1. Ti₄Sb₂N (Pbam): r²SCAN plasma energy ħω_p 2.42 eV, rms band velocity at the Fermi level 2.46 ×10⁵ m/s, λ × ρ0 22.7 ×10⁻¹⁶ Ω m², ωp,min 2.00 eV, largest principal plasma frequency 2.90 eV, product of bulk resistivity and mean free path (ρ0λ) along the optimal axis 16.5 ×10⁻¹⁶ Ω m²
2. MnPt₉Sn₂ (P4/mmm): r²SCAN manganese 3d occupation number per atom 5.4, occupied Mn 3d band center relative to the Fermi level -2.77 eV, platinum 5d occupation number per atom 9.0, occupied Pt 5d band center relative to the Fermi level -3.37 eV, tin 5s occupation number per atom 1.4, occupied Sn 5s band center relative to the Fermi level -8.05 eV
3. wurtzite ZnO (P63mc), N on O's site next to a vacancy of O: PBE0 pair binding energy (positive means attraction) for N_O× + V_O•• → (N_O-V_O)•• 0.24 eV, pair binding energy (positive means attraction) for N_O′ + V_O•• → (N_O-V_O)• 1.09 eV, pair binding energy (positive means attraction) for N_O′ + V_O× → (N_O-V_O)′ 0.09 eV
4. Cu2ZnSnS4 (P-42c): r²SCAN static dielectric constant 11.9
5. TaMoCo₄ (F4̄3m): r²SCAN Curie temperature TC 1230 K, MFA critical temperature Tc 1590 K, Weiss temperature θW 1590 K, spin-wave bandwidth 607 meV
6. Ti₄Ni₂Ga₅ (P2/m): r²SCAN stiffness matrix element C44 83.3 GPa, stiffness matrix element C55 75.5 GPa, stiffness matrix element C66 89.3 GPa, stiffness matrix element C15 -7.6 GPa, stiffness matrix element C25 5.4 GPa, stiffness matrix element C35 -0.4 GPa
7. a-Hf₀.₆Y₀.₄O₁.₈/4H-SiC gate stack: r2SCAN with hybrid band edges (remark: a learned potential made the glass) hole injection barrier 2.462 eV
8. C2/c LSO(101̄) covered by F4̄3m boron phosphide (100), coincidence cell 2: r2SCAN+rVV10 minimum atom–atom distance between film and substrate 1.40 Å
9. Na₂SeO₄ (Fddd), at 300 K: r²SCAN κL 1.8 W m⁻¹ K⁻¹, lattice thermal conductivity κ_pure of isotopically pure material 1.8 W m⁻¹ K⁻¹, thermal diffusivity of the lattice 0.75 mm²/s, constant-volume heat capacity 2.33 MJ/(m³ K)
10. TiPH (P6̄m2): r²SCAN imaginary dielectric function ε2 (interband only) at 3 eV 10, imaginary dielectric function ε2 (interband only) at 5 eV 13
11. Ba₂SbBr (R3̄m): DFT-LDA electron effective mass 0.42 m_e
12. P63/mmc Al5C3N(0001) on Cm ScAl3N4(010) [wurtzite (11-20)]: r2SCAN+rVV10 work of interfacial separation 1.51 J/m^2, minimum atom–atom distance between film and substrate 1.90 Å, interfacial dipole -0.119 eV
13. NaCa₄B₃N₆ (Im3̄m): GGA-PBEsol theoretical band gap 2.01 eV
14. ordered PbSnSeTe₀.₅S₀.₅ (Pmm2): PBEsol+SOC theoretical band gap 0.00 eV
15. LaAgTi₂O₆ (R3): r2SCANh E_form -3.02 eV per atom
16. UB₂O₆ (C2/c), at 300 K: r2SCAN+rVV10 median phonon group velocity (heat-carrying modes, minimum-κ direction) 1.4 km/s